DFT (r2SCAN) run on 4H-carborundum, boron-magnesium pair (B_{C}–Mg_{Si}) (remark: B_C–Mg_Si can rearrange into a lower defect) finished: lowest obtained energy ΔE_min at 3.15 Å defect spacing and charge -3, measured from the closest-pair configuration = -1.06 eV, lowest obtained energy ΔE_min at 3.61 Å defect spacing and charge -3, measured from the closest-pair configuration = -1.09 eV, lowest obtained energy ΔE_min at 4.4 Å defect spacing and charge -3, measured from the closest-pair configuration = -1.09 eV
DFT (r2SCAN) run on cubic boron monoarsenide [No. 216], arsenic-beryllium pair (As_{B}–Be_{B}) finished: lowest obtained energy ΔE_min at 4.78 Å defect spacing and charge +1, measured from the closest-pair configuration = 0.25 eV
DFT (r2SCAN) run on indium(III) phosphide, selenium-zinc pair (Se_{P}–Zn_{In}) finished: lowest obtained energy ΔE_min at 4.9 Å defect spacing and charge 0, measured from the closest-pair configuration = 0.19 eV
DFT (r2SCAN) run on monoclinic zirconium oxide, fluorine-vacancy pair (F_{O}–V_{O}) finished: lowest obtained energy ΔE_min at 3.97 Å defect spacing and charge +3, measured from the closest-pair configuration = -0.09 eV, lowest obtained energy ΔE_min at 4.03 Å defect spacing and charge +3, measured from the closest-pair configuration = -0.13 eV, lowest obtained energy ΔE_min at 4.81 Å defect spacing and charge +3, measured from the closest-pair configuration = 0.02 eV, lowest obtained energy ΔE_min at 5.03 Å defect spacing and charge +3, measured from the closest-pair configuration = 0.02 eV